GGA-PBEsol run on ThNiCu (Pnma) finished: unit cell volume = 209.4 Å³, number of formula units Z = 4
MACE-MPA-0 (machine-learned potential) run on Ge5SSe3Te (I4mm) finished: unit cell volume = 472.4 Å³, number of formula units Z = 2
r2SCAN meta-GGA run on MgRh2Ir (Cmmm) finished: unit cell volume (Z = 2) = 113.7 Å³, volume per atom = 14.21 Å³
r2SCAN meta-GGA run on Ti2NiB2 (P4/mbm) finished: unit cell volume = 103.4 Å³, number of atoms in the cell = 10